We ran r²SCAN on Sb5(PO4)6 [P1] and found that its net magnetic moment is 0.03 μB per atom.

We ran r²SCAN on Ca3Pd4Ge2 [C2/m] and found that its mean Bader basin volume (Ca) is 14.4 Å³, its mean Bader basin volume (Pd) is 24.5 Å³ and its mean Bader basin volume (Ge) is 23.0 Å³.

When MgRh2 [P63/mmc] is calculated with HSE06, the calculated band gap is 0.00 eV.

We ran OFR2 on BaSrFeRuO6 [F-43m] (1 + 1 superlattice) (remark: not the ground state) and found that its density of states within about 0.4 eV of the Fermi level is 0.641 states/eV per atom, its spin polarisation near the Fermi level is 22.15 % and its largest spin moment on one atom is 3.813 μB.

When SrCa3Si2 [Pmc21] is calculated with r²SCAN (remark: signs depend on the cell's orientation), the piezoelectric strain coefficient (d15) is 9.6 pC/N, the piezoelectric strain coefficient (d24) is -6.0 pC/N, the piezoelectric strain coefficient (d31) is 2.1 pC/N, the piezoelectric strain coefficient (d32) is -6.6 pC/N and the piezoelectric strain coefficient (d33) is 6.0 pC/N.

When CsH2N [Cm] (-1% biaxial strain parallel to (100)) is calculated with vdW-DF2, the lowest optical phonon at the zone centre (negative if imaginary) is 51.72 cm⁻¹.

When MnRh2Ga [Fm-3m] ([001] axis strained uniaxially by +1.5%) is calculated with r²SCAN (remark: without LO-TO splitting), the highest zone-center phonon frequency is 243 cm⁻¹.

We ran r2SCAN+rVV10 on the P3121 germanium dioxide (10-11)/Pnma germanium selenide (100) interface and found that its shortest distance across is 1.79 Å.

We ran r²SCAN on Hf2Si [I4/mcm] and found that its calculated band gap is 0.00 eV.

We ran r2SCAN+rVV10 on Pm-3n Mo3Ge(100) on I4/mmm Ca4P2O(001) and found that its shortest distance across is 2.45 Å and its interface dipole is 1.53 eV.

We ran r2SCAN+rVV10 with HSE06 band edges on a Te_Hg center in Mg3HgTe4 [P-43m] (growth conditions giving the lowest defect formation energy) (remark: further charges may be stable) and found that its formation energy with Fermi level at valence band top (charge +3) is 1.32 eV, its formation energy with Fermi level at valence band top (charge +2) is 0.53 eV, its formation energy with Fermi level at valence band top (charge +1) is 0.93 eV, its formation energy with Fermi level at valence band top (charge 0) is 1.64 eV, its formation energy with Fermi level at valence band top (charge -1) is 3.37 eV and its formation energy with Fermi level at valence band top (charge -2) is 5.06 eV.

When Li2CuHgF6 [P21/c] is calculated with r2SCAN+U, the sizes of spin moments (with spin-orbit coupling, Cu) is 0.80 μB.

When amorphous Hf44Y31Al25 oxide is calculated with r2SCAN+rVV10 (remark: a learned potential made the glass; this method failed its lab check; its conductivities tend to be low), the Allen-Feldman thermal conductivity (600 K) is 0.993 W/(m K).

When Al2B3As3Sb2 [Imm2] (at 16 GPa) is calculated with HSE06, the calculated band gap is 0.00 eV.

When Ca4YPt5 [P4/mmm] is calculated with r²SCAN, the mean Bader charge (Ca) is 1.37 e, the mean Bader charge (Y) is 1.77 e and the mean Bader charge (Pt) is -1.45 e.

We ran r²SCAN on Ba2ZnF7 [C2/c] and found that its log moment slope with log volume is 0.06 and its hydrostatic bulk modulus is 43.6 GPa.

We ran HSE06 on Au2CaSiS4 [Pmn21] and found that its calculated band gap is 2.83 eV.

When the Cmcm hafnium pentatelluride (010)/Cmcm FeAl6 (001) interface is calculated with r2SCAN+rVV10, the work of separation is 0.905 J/m², the shortest distance across is 2.53 Å and the contact potential is 0.432 eV.

We ran r²SCAN on RbH2PO2 [Pnma] and found that its electron mass (along a) is 0.60 m_e, its electron mass (along b) is 1.8 m_e and its electron mass (along c) is 3.0 m_e.

When CuSnAs [P3m1] is calculated with HSE06, the calculated band gap is 0.00 eV.

When Li2Nb2SeTe3 [P3m1] (at a pressure of 4 GPa) is calculated with CHGNet 0.3.0 (machine-learned potential), the shear modulus (Hill average) is 24.44 GPa, the Young's modulus (Hill average) is 64.45 GPa, the elastic constant C11 is 90.69 GPa, the elastic constant C12 is 54.21 GPa, the elastic constant C13 is 43.32 GPa and the elastic constant C33 is 75.72 GPa.

We ran r2SCAN+SOC on free carriers (electrons) in AlN [F-43m] and found that its Seebeck coefficient at 900 K (doping 1e+18 per cm³) is -607 μV/K, its Seebeck coefficient at 900 K (doping 1e+19 per cm³) is -410 μV/K, its Seebeck coefficient at 900 K (doping 1e+20 per cm³) is -219 μV/K and its Seebeck coefficient at 900 K (doping 1e+21 per cm³) is -72 μV/K.

When Be2Ge2PSbAs2 [Pm] (ordered P1 structure with 50% unlike-atom pairs) is calculated with r²SCAN, the volume is 20.5 Å³ per atom.

We ran r2SCAN+rVV10 on CsRh4Ge3 [P4/mmm] and found that its net magnetic moment is 0.00 μB per atom.